Simulation summary

Compound; Functional; Remark; Result
hexagonal Ti2AlN(0001) on a hexagonal TaB2(10-11) substrate; r2SCAN+rVV10; -; "work of separation 4.89 J/m²; shortest distance across 2.24 Å; contact potential 0.363 eV"
cubic Li(110) on an orthorhombic Pd3B(010) substrate, fit 3; r2SCAN+rVV10; -; "work of separation 2.79 J/m²; shortest distance across 2.41 Å; contact potential -1.06 eV"
cubic Pt(110) on a monoclinic In2Ge2O7(110) substrate; r2SCAN+rVV10; this method failed a lab check: work of separation; work of separation 1.64 J/m²
rhombohedral MoB2(10-11) on a rhombohedral CuInO2(01-12) substrate; r2SCAN+rVV10; this method failed a lab check: work of separation; work of separation 2.22 J/m²
cubic Au(100) on a tetragonal AuBr(001) substrate; r2SCAN+rVV10; this method failed a lab check: work of separation; work of separation 0.46 J/m²
cubic Pt(111) on an orthorhombic ZrSi2(001) substrate, fit 4; r2SCAN+rVV10; -; "work of separation 4.50 J/m²; shortest distance across 2.31 Å; contact potential 1.38 eV"
cubic Ra(100) on a tetragonal YSi2(001) substrate; r2SCAN+rVV10; -; "work of separation 1.29 J/m²; shortest distance across 3.31 Å; contact potential -2.18 eV"
cubic NiSi2(111) on an orthorhombic Nb2B3(010) substrate, fit 2; r2SCAN+rVV10; -; "work of separation 4.01 J/m²; shortest distance across 2.38 Å; contact potential 0.451 eV"